Computed values

Calculations on Ag5Ge2O6 in P-31m with DFT (r2SCAN) yield a plasma frequency of 2.35 eV, a rms Fermi velocity of 4.47 ×10⁵ m/s, a resistivity times mean free path of 42.0 ×10⁻¹⁶ Ω m², a lowest plasma frequency of 1.21 eV, a highest plasma frequency of 3.69 eV and a resistivity times mean free path along best axis of 17.8 ×10⁻¹⁶ Ω m². Calculations on Y3Ni2Al6 in Im-3m with DFT (r2SCAN) yield a plasma frequency of 2.22 eV, a rms Fermi velocity of 3.76 ×10⁵ m/s and a resistivity times mean free path of 39.5 ×10⁻¹⁶ Ω m². Calculations on ErPdGe in Imm2 with DFT (r2SCAN) yield a plasma frequency of 3.06 eV, a rms Fermi velocity of 4.33 ×10⁵ m/s, a resistivity times mean free path of 26.5 ×10⁻¹⁶ Ω m², a lowest plasma frequency of 2.13 eV, a highest plasma frequency of 3.99 eV and a resistivity times mean free path along best axis of 14.7 ×10⁻¹⁶ Ω m². Calculations on CuAg6Au5 intermetallic in Immm with DFT (r2SCAN) yield a plasma frequency of 7.98 eV, a rms Fermi velocity of 12.6 ×10⁵ m/s, a resistivity times mean free path of 10.1 ×10⁻¹⁶ Ω m², a lowest plasma frequency of 7.73 eV, a highest plasma frequency of 8.32 eV and a resistivity times mean free path along best axis of 9.26 ×10⁻¹⁶ Ω m². Calculations on yttrium indium phosphide (Y3InP) in Pnma with r2SCAN+rVV10 yield a plasma frequency of 2.35 eV, a rms Fermi velocity of 3.16 ×10⁵ m/s, a resistivity times mean free path of 31.1 ×10⁻¹⁶ Ω m², a lowest plasma frequency of 0.85 eV, a highest plasma frequency of 3.78 eV and a resistivity times mean free path along best axis of 12.7 ×10⁻¹⁶ Ω m². Calculations on titanium gold antimonide (Ti5AuSb3) in P6_3/mcm with DFT (r2SCAN) yield a plasma frequency of 2.42 eV, a rms Fermi velocity of 3.08 ×10⁵ m/s, a resistivity times mean free path of 27.6 ×10⁻¹⁶ Ω m², a lowest plasma frequency of 2.08 eV, a highest plasma frequency of 2.98 eV and a resistivity times mean free path along best axis of 19.7 ×10⁻¹⁶ Ω m². Calculations on Ca3Ag2InAl6 intermetallic in R-3m with DFT (r2SCAN) yield a plasma frequency of 4.62 eV, a rms Fermi velocity of 6.95 ×10⁵ m/s, a resistivity times mean free path of 16.8 ×10⁻¹⁶ Ω m², a lowest plasma frequency of 3.56 eV, a highest plasma frequency of 5.07 eV and a resistivity times mean free path along best axis of 14.3 ×10⁻¹⁶ Ω m². With DFT (r2SCAN), we obtain for W4Rh5Cu intermetallic in Pmmm a plasma frequency of 5.61 eV, a rms Fermi velocity of 5.37 ×10⁵ m/s, a resistivity times mean free path of 9.00 ×10⁻¹⁶ Ω m², a lowest plasma frequency of 4.16 eV, a highest plasma frequency of 6.61 eV and a resistivity times mean free path along best axis of 6.60 ×10⁻¹⁶ Ω m². Calculations on Sr2PtCu3 intermetallic in Pmm2 with DFT (r2SCAN) yield a plasma frequency of 4.33 eV, a rms Fermi velocity of 6.58 ×10⁵ m/s, a resistivity times mean free path of 18.3 ×10⁻¹⁶ Ω m², a lowest plasma frequency of 3.74 eV, a highest plasma frequency of 4.67 eV and a resistivity times mean free path along best axis of 15.3 ×10⁻¹⁶ Ω m². With DFT (r2SCAN), we obtain for neodymium ytterbium sulfide (NdYbS3) in Cmcm a plasma frequency of 0.28 eV, a rms Fermi velocity of 0.96 ×10⁵ m/s, a resistivity times mean free path of 763 ×10⁻¹⁶ Ω m², a lowest plasma frequency of 0.25 eV, a highest plasma frequency of 0.32 eV and a resistivity times mean free path along best axis of 643 ×10⁻¹⁶ Ω m². With DFT (r2SCAN), we obtain for LaPt2GeSb in P2_1/m a plasma frequency of 4.35 eV, a rms Fermi velocity of 6.34 ×10⁵ m/s, a resistivity times mean free path of 17.4 ×10⁻¹⁶ Ω m², a lowest plasma frequency of 3.14 eV, a highest plasma frequency of 4.96 eV and a resistivity times mean free path along best axis of 13.3 ×10⁻¹⁶ Ω m². Calculations on Ti5Re4Rh intermetallic in P4/mmm with DFT (r2SCAN) yield a plasma frequency of 5.11 eV, a rms Fermi velocity of 5.33 ×10⁵ m/s, a resistivity times mean free path of 10.7 ×10⁻¹⁶ Ω m², a lowest plasma frequency of 3.68 eV, a highest plasma frequency of 5.70 eV and a resistivity times mean free path along best axis of 8.62 ×10⁻¹⁶ Ω m². Calculations on yttrium scandium tin carbide (YSc2SnC) in P4/mmm with DFT (r2SCAN) yield a plasma frequency of 2.96 eV, a rms Fermi velocity of 3.68 ×10⁵ m/s, a resistivity times mean free path of 21.1 ×10⁻¹⁶ Ω m², a lowest plasma frequency of 2.94 eV, a highest plasma frequency of 2.97 eV and a resistivity times mean free path along best axis of 20.6 ×10⁻¹⁶ Ω m². With DFT (r2SCAN), we obtain for LaMg11Pt in C2/m a plasma frequency of 3.93 eV, a rms Fermi velocity of 5.22 ×10⁵ m/s, a resistivity times mean free path of 18.1 ×10⁻¹⁶ Ω m², a lowest plasma frequency of 3.60 eV, a highest plasma frequency of 4.41 eV and a resistivity times mean free path along best axis of 16.0 ×10⁻¹⁶ Ω m². With DFT (r2SCAN), we obtain for copper zinc gallium selenide (CuZn2GaSe4) in R3m a plasma frequency of 1.64 eV, a rms Fermi velocity of 3.11 ×10⁵ m/s, a resistivity times mean free path of 62.2 ×10⁻¹⁶ Ω m², a lowest plasma frequency of 0.90 eV, a highest plasma frequency of 1.90 eV and a resistivity times mean free path along best axis of 47.9 ×10⁻¹⁶ Ω m². With DFT (r2SCAN), we obtain for UVN2 in Pnma a plasma frequency of 0.94 eV, a rms Fermi velocity of 1.16 ×10⁵ m/s, a resistivity times mean free path of 69.1 ×10⁻¹⁶ Ω m², a lowest plasma frequency of 0.80 eV, a highest plasma frequency of 1.07 eV and a resistivity times mean free path along best axis of 57.0 ×10⁻¹⁶ Ω m². With DFT (r2SCAN), we obtain for molybdenum iron phosphide (MoFeP) in P-62m a plasma frequency of 1.77 eV, a rms Fermi velocity of 1.41 ×10⁵ m/s, a resistivity times mean free path of 24.0 ×10⁻¹⁶ Ω m², a lowest plasma frequency of 1.62 eV, a highest plasma frequency of 2.05 eV and a resistivity times mean free path along best axis of 19.1 ×10⁻¹⁶ Ω m². Calculations on Y2ScZrO in P4/mmm with DFT (r2SCAN) yield a plasma frequency of 2.35 eV, a rms Fermi velocity of 2.67 ×10⁵ m/s, a resistivity times mean free path of 25.0 ×10⁻¹⁶ Ω m², a lowest plasma frequency of 1.97 eV, a highest plasma frequency of 2.52 eV and a resistivity times mean free path along best axis of 22.6 ×10⁻¹⁶ Ω m². With DFT (r2SCAN), we obtain for Y5Sc4 intermetallic in I4/mmm a plasma frequency of 2.02 eV, a rms Fermi velocity of 2.00 ×10⁵ m/s, a resistivity times mean free path of 26.0 ×10⁻¹⁶ Ω m², a lowest plasma frequency of 1.85 eV, a highest plasma frequency of 2.32 eV and a resistivity times mean free path along best axis of 19.0 ×10⁻¹⁶ Ω m². With DFT (r2SCAN), we obtain for magnesium platinum silicide (Mg3Pt2Si2) in Pbcm a plasma frequency of 3.06 eV, a rms Fermi velocity of 5.04 ×10⁵ m/s, a resistivity times mean free path of 28.0 ×10⁻¹⁶ Ω m², a lowest plasma frequency of 2.42 eV, a highest plasma frequency of 3.89 eV and a resistivity times mean free path along best axis of 18.2 ×10⁻¹⁶ Ω m². With DFT (r2SCAN), we obtain for CoNi6Rh2 intermetallic in C2/m a plasma frequency of 4.60 eV, a rms Fermi velocity of 2.98 ×10⁵ m/s, a resistivity times mean free path of 8.89 ×10⁻¹⁶ Ω m², a lowest plasma frequency of 3.86 eV, a highest plasma frequency of 5.06 eV and a resistivity times mean free path along best axis of 7.92 ×10⁻¹⁶ Ω m². With DFT (r2SCAN), we obtain for strontium nickel aluminum germanide (Sr2Ni4AlGe3) in P-4m2 a plasma frequency of 4.19 eV, a rms Fermi velocity of 4.21 ×10⁵ m/s, a resistivity times mean free path of 12.3 ×10⁻¹⁶ Ω m², a lowest plasma frequency of 3.07 eV, a highest plasma frequency of 4.64 eV and a resistivity times mean free path along best axis of 9.84 ×10⁻¹⁶ Ω m². With DFT (r2SCAN), we obtain for Sr4IrPd intermetallic in C2/c a plasma frequency of 2.38 eV, a rms Fermi velocity of 3.75 ×10⁵ m/s, a resistivity times mean free path of 34.6 ×10⁻¹⁶ Ω m², a lowest plasma frequency of 1.77 eV, a highest plasma frequency of 3.28 eV and a resistivity times mean free path along best axis of 20.1 ×10⁻¹⁶ Ω m². Calculations on Y3MgRu2 intermetallic in P4/mmm with DFT (r2SCAN) yield a plasma frequency of 4.37 eV, a rms Fermi velocity of 5.30 ×10⁵ m/s, a resistivity times mean free path of 14.7 ×10⁻¹⁶ Ω m², a lowest plasma frequency of 4.33 eV, a highest plasma frequency of 4.40 eV and a resistivity times mean free path along best axis of 14.6 ×10⁻¹⁶ Ω m².